rock-salt aluminum nitride (210) surface, AlN termination above AlN
functional: r²SCAN
surface formation energy: 2.5 J/m²